* CaLaCoNbO₆ (P2₁): r²SCAN magnetic moment per formula unit 0.00 μB
* Sc₇In₃ (Immm): r²SCAN (remark: the magnetic order is undecided) magnetic moment per formula unit 3.81 μB
* Ag₂NbSbO₆ (Imma): r²SCAN magnetic moment per formula unit 0.00 μB
* FePt₃Au₂ (C2/m): r²SCAN (remark: another spin order may be lower) magnetic moment 4.13 μB/formula unit
* Tl2MnSnS4 (I-42m): CAM-B3LYP magnetic moment 0.00 μB per formula unit
* Cr₄CuTe₈ (F4̄3m): r²SCAN (remark: another spin order may be lower) magnetic moment 10.76 μB per formula unit
* LiBO2 (P21/c): r²SCAN magnetic moment per formula unit 0.00 μB
* cubic double perovskite strontium aluminum tantalate: GGA-PBE net magnetic moment per formula unit 0.00 μB
* PdCo₂RuGe₂ (P6̄m2): GGA-PBEsol (remark: another spin order may be lower) total spin moment 2.19 μB/formula unit
* Zn3SeS2 (Pmn21): HSE total spin moment 0.00 μB per formula unit
* YVO3 (P63/mmc): GGA-PBEsol (remark: another spin order may be lower) total magnetic moment 1.72 μB per formula unit
* NaAlPH (P3m1): r²SCAN magnetic moment per formula unit 0.00 μB
* SrFe2O5 (Pbam): r²SCAN net moment 0.00 μB/formula unit
* YMn₄Al₈ (I4/mmm): r²SCAN net moment 0.00 μB/formula unit
* MoReO6 (P4/mmm): r²SCAN net moment per formula unit 0.00 μB
* La2Ge2I (P63/mmc): r2SCAN+rVV10 net moment 0.00 μB per formula unit
* CrCo₅ (P6̄2m): r²SCAN (remark: doubtful; another spin order may be lower) net magnetic moment 4.78 μB per formula unit
* SrRu₂Zn₂B (P4/mmm): r²SCAN (remark: the magnetic order is undecided) net magnetic moment per formula unit 0.57 μB
* Zr₂Ge (I4/mcm): GGA-PBEsol magnetic moment 0.00 μB/formula unit
* Zr₃Se₅ (P3m1): r2SCAN+rVV10 total spin moment 0.00 μB/formula unit
* PaRhSn (F4̄3m): r²SCAN magnetic moment 0.00 μB per formula unit
* SrCaAuN (Cmcm): r²SCAN total spin moment 0.00 μB per formula unit
* CsV₆Sb₆ (C2/m): r2SCAN+rVV10 magnetic moment 0.14 μB per formula unit
* 3R-copper indium oxide: r2SCAN+U+rVV10 total magnetic moment 0.00 μB per formula unit